Simulation summary

MoZn6 (space group Fm-3m); r²SCAN; average Bader charge of Mo 0.10 e; average Bader charge of Zn -0.02 e
H2Mg4O6Zn (space group P-3m1); r²SCAN+rVV10; average Bader charge of Mg 1.75 e; average Bader charge of Zn 1.31 e; average Bader charge of O -1.57 e; average Bader charge of H 0.56 e
HfNScZr2 (space group P4/mmm); r²SCAN; average Bader charge of Sc 1.20 e; average Bader charge of Hf 0.09 e; average Bader charge of Zr 0.45 e; average Bader charge of N -2.19 e
rubidium hexahydroxostannate(IV) (Rb2Sn(OH)6) (space group R-3); r²SCAN; average Bader charge of Rb 0.87 e; average Bader charge of Sn 2.58 e; average Bader charge of O -1.30 e; average Bader charge of H 0.58 e